First-principles data

| crystal | symmetry | case | theory | remark | E_form (EF at midgap) [eV] |
|---|---|---|---|---|---|
| orthorhombic K2TiO3 | Cmcm | H_i defect, in the growth environment that most promotes this defect | r2SCAN with HSE06 band edges | - | 0.85 |
| orthorhombic Sr3In2P4 | Pnnm | V_Sr defect, 4g (0.29, 0.2, 0), in the defect's most favourable growth limit | r2SCAN+rVV10 with HSE06 band edges | further charges may be stable | 1.95 |
| monoclinic Mg2C3 | C2/m | Al_C defect, 2a site at x = 0, y = 0, z = 0, growth conditions giving the lowest defect formation energy | r2SCAN with HSE06 band edges | - | 3.73 |
| SrGeTeO6 | P312 | Ge on Te's site, in the growth that favours it most | r2SCAN with HSE06 band edges | further charges may be stable | 2.67 |